[r²SCAN] Zn6La2Sr (P6/mmm): La quadrupolar coupling constant CQ (absolute value) = 4.46 MHz, highest nuclear quadrupole resonance frequency of lanthanum = 0.956 MHz, Vzz at the Zn nucleus = 8.67 ×10²¹ V/m², EFG asymmetry parameter η at the Zn site = 0.22, Zn quadrupolar coupling constant CQ (absolute value) = 25.6 MHz, highest nuclear quadrupole resonance frequency of zinc = 7.60 MHz
[r²SCAN] MoScSi (Pnma): Mo quadrupolar coupling constant CQ (absolute value) = 2.80 MHz, highest nuclear quadrupole resonance frequency of molybdenum = 0.810 MHz, Vzz at the Si nucleus = -2.05 ×10²¹ V/m², EFG asymmetry parameter η at the Si site = 0.14
[r²SCAN] AlPdGd (P-62m): Al quadrupolar coupling constant CQ (absolute value) = 3.75 MHz, highest nuclear quadrupole resonance frequency of aluminum = 1.10 MHz
[r2SCAN+rVV10] BaCaTe2 (C2/m): Ca quadrupolar coupling constant CQ (absolute value) = 0.349 MHz, highest nuclear quadrupole resonance frequency of calcium = 0.070 MHz
[r²SCAN] Sn2Ag4La3Ge2 (Immm): Ge quadrupolar coupling constant CQ (absolute value) = 34.3 MHz, highest nuclear quadrupole resonance frequency of germanium = 5.36 MHz
[r²SCAN] Sn3InPd4Ca2 (P-4m2): In quadrupolar coupling constant CQ (absolute value) = 82.8 MHz, highest nuclear quadrupole resonance frequency of indium = 13.8 MHz
[r²SCAN] Zn3Cu3Mg (P63/m): Cu quadrupolar coupling constant CQ (absolute value) = 8.21 MHz, highest nuclear quadrupole resonance frequency of copper = 4.27 MHz, Vzz at the Zn nucleus = 0.69 ×10²¹ V/m², EFG asymmetry parameter η at the Zn site = 0.87, Zn quadrupolar coupling constant CQ (absolute value) = 2.02 MHz, highest nuclear quadrupole resonance frequency of zinc = 0.547 MHz
[r²SCAN] ScCa2O3 (Immm): Sc quadrupolar coupling constant CQ (absolute value) = 14.4 MHz, highest nuclear quadrupole resonance frequency of scandium = 3.06 MHz
[r²SCAN] KAsBrF3 (P-1): As quadrupolar coupling constant CQ (absolute value) = 173 MHz, highest nuclear quadrupole resonance frequency of arsenic = 86.6 MHz, Vzz at the Br nucleus = -8.39 ×10²¹ V/m², EFG asymmetry parameter η at the Br site = 0.36, Br quadrupolar coupling constant CQ (absolute value) = 62.6 MHz, highest nuclear quadrupole resonance frequency of bromine = 32.0 MHz
[r²SCAN] In2Ru (P4/mmm): In quadrupolar coupling constant CQ (absolute value) = 530 MHz, highest nuclear quadrupole resonance frequency of indium = 86.1 MHz
[r²SCAN] GeS2 (I-42d): S quadrupolar coupling constant CQ (absolute value) = 30.3 MHz, highest nuclear quadrupole resonance frequency of sulfur = 16.2 MHz
[r²SCAN] GaPd2Mg2Sc5 (P4/mbm): Pd quadrupolar coupling constant CQ (absolute value) = 141 MHz, highest nuclear quadrupole resonance frequency of palladium = 42.3 MHz, Vzz at the Ga nucleus = 3.94 ×10²¹ V/m², EFG asymmetry parameter η at the Ga site = 0.00, Ga quadrupolar coupling constant CQ (absolute value) = 16.3 MHz, highest nuclear quadrupole resonance frequency of gallium = 8.14 MHz
[r2SCAN+rVV10] Mg2RbCs3Br8 (P-3m1): Mg quadrupolar coupling constant CQ (absolute value) = 5.20 MHz, highest nuclear quadrupole resonance frequency of magnesium = 1.56 MHz
[r2SCAN+U+rVV10] MoKBr6 (C2/c): Mo quadrupolar coupling constant CQ (absolute value) = 4.25 MHz, highest nuclear quadrupole resonance frequency of molybdenum = 1.13 MHz
[r²SCAN] AlGa2Mg2 (P4/mbm): Al quadrupolar coupling constant CQ (absolute value) = 7.46 MHz, highest nuclear quadrupole resonance frequency of aluminum = 2.24 MHz
[r2SCAN+rVV10] Ba6Sb3IBr2 (C2/m): Br quadrupolar coupling constant CQ (absolute value) = 29.4 MHz, highest nuclear quadrupole resonance frequency of bromine = 14.7 MHz
[r2SCAN+rVV10] CdTl2GeTe4 (I-42m): Ge quadrupolar coupling constant CQ (absolute value) = 1.88 MHz, highest nuclear quadrupole resonance frequency of germanium = 0.314 MHz, Vzz at the Te nucleus = 44.2 ×10²¹ V/m², EFG asymmetry parameter η at the Te site = 0.41
[r2SCAN+rVV10] CrInTe4 (C2/m): Cr quadrupolar coupling constant CQ (absolute value) = 4.31 MHz, highest nuclear quadrupole resonance frequency of chromium = 2.16 MHz
[r2SCAN+U] InFeAg2O4 (P-3m1): In quadrupolar coupling constant CQ (absolute value) = 76.8 MHz, highest nuclear quadrupole resonance frequency of indium = 12.8 MHz
[r2SCAN+rVV10] ReK2OBr5 (I4mm): Re quadrupolar coupling constant CQ (absolute value) = 791 MHz, highest nuclear quadrupole resonance frequency of rhenium = 237 MHz, Vzz at the O nucleus = -6.97 ×10²¹ V/m², EFG asymmetry parameter η at the O site = 0.00, O quadrupolar coupling constant CQ (absolute value) = 4.32 MHz, highest nuclear quadrupole resonance frequency of oxygen = 1.29 MHz
[r²SCAN] Pd9V2Hf (I4/mmm): V quadrupolar coupling constant CQ (absolute value) = 2.33 MHz, highest nuclear quadrupole resonance frequency of vanadium = 0.497 MHz
[r2SCAN+rVV10] indium(I) chloride (Cmcm): Cl quadrupolar coupling constant CQ (absolute value) = 1.79 MHz, highest nuclear quadrupole resonance frequency of chlorine = 0.962 MHz
[r²SCAN] Y5PdGa2 (Pbam): Ga quadrupolar coupling constant CQ (absolute value) = 25.6 MHz, highest nuclear quadrupole resonance frequency of gallium = 12.9 MHz
[r²SCAN] Zr4MnBi (Pnma): Bi quadrupolar coupling constant CQ (absolute value) = 98.8 MHz, highest nuclear quadrupole resonance frequency of bismuth = 16.2 MHz
[r²SCAN] GaRh4MgSc2 (R-3m): Mg quadrupolar coupling constant CQ (absolute value) = 0.650 MHz, highest nuclear quadrupole resonance frequency of magnesium = 0.195 MHz, Vzz at the Ga nucleus = -0.94 ×10²¹ V/m², EFG asymmetry parameter η at the Ga site = 0.00, Ga quadrupolar coupling constant CQ (absolute value) = 3.88 MHz, highest nuclear quadrupole resonance frequency of gallium = 1.94 MHz
[r²SCAN] Ir5V2Ti (Pbam): V quadrupolar coupling constant CQ (absolute value) = 0.675 MHz, highest nuclear quadrupole resonance frequency of vanadium = 0.135 MHz
[r²SCAN] HfScSb (I4/mmm): Hf quadrupolar coupling constant CQ (absolute value) = 894 MHz, highest nuclear quadrupole resonance frequency of hafnium = 191 MHz, Vzz at the Sb nucleus = -0.18 ×10²¹ V/m², EFG asymmetry parameter η at the Sb site = 0.00, Sb quadrupolar coupling constant CQ (absolute value) = 2.33 MHz, highest nuclear quadrupole resonance frequency of antimony = 0.700 MHz
[r²SCAN] Ga2AuMgBa (Imm2): Mg quadrupolar coupling constant CQ (absolute value) = 0.731 MHz, highest nuclear quadrupole resonance frequency of magnesium = 0.216 MHz
[r²SCAN] Ga4CuCa (Cmcm): Cu quadrupolar coupling constant CQ (absolute value) = 0.783 MHz, highest nuclear quadrupole resonance frequency of copper = 0.431 MHz
[r²SCAN] AlCoSc (P-62m): Al quadrupolar coupling constant CQ (absolute value) = 3.01 MHz, highest nuclear quadrupole resonance frequency of aluminum = 0.889 MHz
[r²SCAN] GaIrSc (P-62m): Ga quadrupolar coupling constant CQ (absolute value) = 8.91 MHz, highest nuclear quadrupole resonance frequency of gallium = 4.46 MHz
[r2SCAN+U] Co4Cu3BiO12 (Im-3): Co quadrupolar coupling constant CQ (absolute value) = 12.3 MHz, highest nuclear quadrupole resonance frequency of cobalt = 2.44 MHz, Vzz at the O nucleus = -12.8 ×10²¹ V/m², EFG asymmetry parameter η at the O site = 0.12, O quadrupolar coupling constant CQ (absolute value) = 7.91 MHz, highest nuclear quadrupole resonance frequency of oxygen = 2.36 MHz